{"formula": "ScNiP", "sg": "F-43m", "xc": "r2SCAN+rVV10", "static permittivity": 18.7}
{"formula": "Cs2BiReO6", "sg": "R3m", "xc": "r2SCAN", "static permittivity": 49.3}
{"formula": "LuPO₄", "sg": "P6₂22, No. 180", "xc": "r2SCAN", "static permittivity": 9.9}
{"formula": "Ga2S3", "sg": "Imm2", "xc": "PBEsol", "static permittivity": 10.0, "measured": "Ga2S3 (γ, F-43m): static permittivity 7.5 (298 K, infrared reflectivity)"}
{"formula": "Li3Ge2Cl7", "sg": "P-1", "xc": "r2SCAN+rVV10", "static permittivity": 33.8}
{"formula": "ordered Ga₀.₅Al₁.₅O₃", "sg": "R3̄, No. 148", "case": "+1% (0001) biaxial strain", "xc": "PBEsol", "static permittivity": 10.4}
{"formula": "Mg₃AlN₃", "sg": "R3m, No. 160", "xc": "r2SCAN", "static permittivity": 10.1}
{"formula": "NaLiWO4", "sg": "Imma", "xc": "r2SCAN", "static permittivity": 15.7}
{"formula": "rock salt RbF", "xc": "PBE", "static permittivity": 7.3, "measured": "static permittivity 6.48 (NaCl type)"}
{"formula": "InGa₂Al₃N₆", "sg": "P3m1, No. 156", "case": "-2.4% (101̄0) biaxial strain", "xc": "r2SCAN", "static permittivity": 9.1}
{"formula": "CuAu-ordered Ga₀.₅Al₀.₅As", "sg": "P4̄m2, No. 115", "xc": "PBE+D3", "remark": "doubtful", "static permittivity": 13.6}
{"formula": "Li3OCl", "sg": "Pm-3m", "case": "+0.75% biaxial strain in the (111) plane", "xc": "PBEsol", "static permittivity": 15.8}
{"formula": "Mg₄H₇F", "sg": "Amm2, No. 38", "case": "uniaxial [010] strain of -1.5%, laterally clamped", "xc": "PBEsol", "static permittivity": 9.6}
{"formula": "CdZn4S3Se2", "sg": "R3m", "xc": "r2SCAN", "static permittivity": 9.1}
{"formula": "Li3TlCl6", "sg": "C2/m", "xc": "r2SCAN+rVV10", "static permittivity": 9.9}
{"formula": "corundum-type In₂O₃", "case": "-2.4% (0001) biaxial strain", "xc": "PBEsol", "remark": "doubtful", "static permittivity": 12.0}
{"formula": "sulvanite Cu3NbSe4", "sg": "P-43m", "xc": "PBE", "static permittivity": 7.5}
{"formula": "ordered K₀.₇₅Li₀.₂₅CaBO₃", "sg": "R3, No. 146", "xc": "r2SCAN", "static permittivity": 6.9}
{"formula": "NaAsTe₂", "sg": "R3̄m, No. 166", "xc": "r2SCAN+rVV10", "static permittivity": 89.7}
{"formula": "KOCN", "sg": "Ima2, No. 46", "xc": "r2SCAN+rVV10", "static permittivity": 4.8}
{"formula": "rhombohedral LaGaO₃", "sg": "R3̄c, No. 167", "xc": "r2SCAN", "static permittivity": 30.8, "measured": "LaGaO3 (orthorhombic, Pnma): static permittivity 25 (at 1 MHz)"}
{"formula": "tetragonal PbTiO₃", "sg": "P4mm, No. 99", "xc": "PBEsol", "static permittivity": 77.6, "measured": "static permittivity 200 (perovskite, approximate value)"}
{"formula": "KNaAl₂O(BO₃)₂", "sg": "C2, No. 5", "xc": "r2SCAN", "static permittivity": 6.7}
{"formula": "YBi₂O₄Cl", "sg": "P4/mmm, No. 123", "xc": "r2SCAN", "static permittivity": 24.1}